| crystal | symmetry | functional | result |
|---|---|---|---|
| rhombohedral YBiO3 | R-3, no. 148 | r2SCAN shifted to the HSE06 gap | refractive index extrapolated to infinite wavelength 2.19; clamped-ion dielectric permittivity ε(∞) 4.78; real part of the complex refractive index at 589 nm 2.26; birefringence in the long-wavelength limit 0.034; birefringence at a wavelength of 589 nm 0.037; ν_d 24 |
| orthorhombic La4N2S3 | Pnnm, no. 58 | r2SCAN shifted to the HSE06 gap | refractive index extrapolated to infinite wavelength 2.48; clamped-ion dielectric permittivity ε(∞) 6.15; real part of the complex refractive index at 589 nm 2.65; birefringence in the long-wavelength limit 0.035; birefringence at a wavelength of 589 nm 0.044; threshold energy for direct absorption of 1 per micrometer 2.62 eV |